First-principles data

compound & method & result \\
\hline
CaMg₂As₂(0001) [P3̄m1] with an aluminum phosphide (110) [F4̄3m] overlayer & r2SCAN+rVV10 with HSE06 band edges & barrier height for holes going from AlP to CaMg₂As₂ -0.602 eV; barrier height for electrons going from CaMg₂As₂ to AlP -0.179 eV \\
KHgF₃(100) [Pm3̄m] with a cadmium fluoride (111) [Fm3̄m] overlayer & r2SCAN+rVV10 with HSE06 band edges & barrier height for holes going from CdF₂ to KHgF₃ -2.53 eV; barrier height for electrons going from KHgF₃ to CdF₂ 0.533 eV \\
strontium sulfide (100) [Fm3̄m] with a Sr₃Ti₂O₇(001) [I4/mmm] overlayer & r2SCAN+rVV10 with HSE06 band edges & barrier height for holes going from Sr₃Ti₂O₇ to SrS 0.0592 eV; barrier height for electrons going from SrS to Sr₃Ti₂O₇ 0.0952 eV \\
copper aluminum oxide (101̄0) [P6₃/mmc] with a magnesium oxide (100) [Fm3̄m] overlayer & r2SCAN+rVV10 with HSE06 band edges & barrier height for holes going from MgO to CuAlO₂ -0.120 eV; barrier height for electrons going from CuAlO₂ to MgO 3.07 eV \\